r2SCAN+U run on SrFe0.5Mo0.5O3 (Pm-3m, no. 221), random substitutional alloy finished: mixing energy per atom (ΔE_mix) = -124.6 meV per atom, alloy interaction parameter = -2.492 eV per shared site, net spin magnetic moment per atom = 0.00 μB per atom, ρ = 5.67 g cm⁻³, volume expansion relative to Vegard's rule = 2.1 %
DFT-r2SCAN run on CoRhMnAl (Fm-3m), random alloy finished: mixing energy per atom (ΔE_mix) = 17.1 meV per atom, alloy interaction parameter = 0.137 eV per shared site, net spin magnetic moment per atom = 1.10 μB per atom, ρ = 8.04 g cm⁻³, volume expansion relative to Vegard's rule = 1.3 %